- Al3LaGe2 (space group P63/mmc): r2SCAN mean Bader charge (La) 1.39 e, mean Bader charge (Al) 0.75 e, mean Bader charge (Ge) -1.81 e
- ZnFeV (space group P3m1): r2SCAN mean Bader charge (V) 0.67 e, mean Bader charge (Fe) -0.35 e, mean Bader charge (Zn) -0.32 e
- TaTlS4 (space group C2/c): r2SCAN+rVV10 mean Bader charge (Tl) 0.70 e, mean Bader charge (Ta) 2.17 e, mean Bader charge (S) -0.72 e
- K3NO4 (potassium orthonitrate) (space group Pnma): r2SCAN mean Bader charge (K) 0.85 e, mean Bader charge (N) 0.83 e, mean Bader charge (O) -0.84 e